Simulation summary

| Crystal | Space group | Case | Functional | Result |
|---|---|---|---|---|
| Cu6La2Sr2Ba2O13 | Fmm2 | - | r2SCAN meta-GGA | bulk modulus B 111 GPa |
| ZnAu6Cr | P4/mmm | - | r2SCAN meta-GGA | plasma frequency 5.45 eV; RMS Fermi velocity 7.71 ×10⁵ m/s; electrical resistivity times electron MFP 13.5 ×10⁻¹⁶ Ω m²; minimum plasma frequency 5.20 eV; max. plasma freq. 5.57 eV; ρ0λ along the best axis 13.2 ×10⁻¹⁶ Ω m² |
| Ga2AuIrSr | P4/nmm | - | r2SCAN meta-GGA | calculated energy gap 0.00 eV |
| Ta3Bi7O18 | P1 | Cl-for-O substitution, lattice site 1a (0.12 0.51 0.43), growth environment most favourable for its incorporation | r2SCAN with HSE06 band edges | formation energy (EF = Eg/2) 1.82 eV |